1. CNSSc3 (P-3m1, No. 164): r2SCAN interband ε2 (3 eV) 4.8, interband ε2 (5 eV) 6.6
2. AsPdS (Pmn21, No. 31): r2SCAN interband ε2 (0.5 eV) 23, interband ε2 (0.75 eV) 31, interband ε2 (1 eV) 16, interband ε2 (1.25 eV) 14, interband ε2 (1.5 eV) 13, interband ε2 (2 eV) 12
3. Sr2Ru2Rh3B4 (Fmmm): r2SCAN interband ε2 (3 eV) 10, interband ε2 (5 eV) 7.4
4. BaBi2Pt (Cmmm, No. 65): r2SCAN+rVV10 interband ε2 (0.5 eV) 24, interband ε2 (0.75 eV) 17, interband ε2 (1 eV) 29, interband ε2 (1.25 eV) 29, interband ε2 (1.5 eV) 19, interband ε2 (2 eV) 18
5. B2CPd2Y (I4/mmm, No. 139): r2SCAN interband ε2 (3 eV) 13, interband ε2 (5 eV) 6.8
6. AgMgZn3 (P21/m, No. 11): r2SCAN interband ε2 (0.5 eV) 108, interband ε2 (0.75 eV) 70, interband ε2 (1 eV) 47, interband ε2 (1.25 eV) 42, interband ε2 (1.5 eV) 33, interband ε2 (2 eV) 24
7. PdS4Ti2 (Fd-3m, No. 227): r2SCAN interband ε2 (0.5 eV) 41, interband ε2 (0.75 eV) 20, interband ε2 (1 eV) 25, interband ε2 (1.25 eV) 19, interband ε2 (1.5 eV) 16, interband ε2 (2 eV) 18
8. CaSn6Y (P4/mmm, No. 123): r2SCAN interband ε2 (0.5 eV) 103, interband ε2 (0.75 eV) 87, interband ε2 (1 eV) 73, interband ε2 (1.25 eV) 53, interband ε2 (1.5 eV) 41, interband ε2 (2 eV) 22
9. Rh2SiSr2 (C2/c, No. 15): r2SCAN interband ε2 (0.5 eV) 41, interband ε2 (0.75 eV) 25, interband ε2 (1 eV) 22, interband ε2 (1.25 eV) 21, interband ε2 (1.5 eV) 17, interband ε2 (2 eV) 17
10. InZnZr (Amm2, No. 38): r2SCAN interband ε2 (3 eV) 15, interband ε2 (5 eV) 11
11. B4Cr3 (Immm, No. 71): r2SCAN interband ε2 (3 eV) 13, interband ε2 (5 eV) 11
12. CuPtRbSe3 (P21/m, No. 11): r2SCAN+rVV10 interband ε2 (0.5 eV) 1.6, interband ε2 (0.75 eV) 1.8, interband ε2 (1 eV) 4.5, interband ε2 (1.25 eV) 6.5, interband ε2 (1.5 eV) 11, interband ε2 (2 eV) 9.7
13. SrPtIn5 (P4/mmm): r2SCAN interband ε2 (3 eV) 9.8, interband ε2 (5 eV) 5.3
14. AlAu2CaSi (I-4m2, No. 119): r2SCAN interband ε2 (0.5 eV) 44, interband ε2 (0.75 eV) 17, interband ε2 (1 eV) 17, interband ε2 (1.25 eV) 20, interband ε2 (1.5 eV) 26, interband ε2 (2 eV) 19
15. Zr2AgAl (I4/mmm): r2SCAN interband ε2 (0.5 eV) 68, interband ε2 (0.75 eV) 40, interband ε2 (1 eV) 27, interband ε2 (1.25 eV) 22, interband ε2 (1.5 eV) 15, interband ε2 (2 eV) 13
16. In2Ti (Cmmm, No. 65): r2SCAN interband ε2 (3 eV) 18, interband ε2 (5 eV) 11